Within DFT (r2SCAN), Cs2KNa3H4F2 in C2, No. 5 is found to have an average distance from Na to its 5 nearest neighbors of 2.346 Å and an average distance from K to its 5 nearest neighbors of 2.554 Å.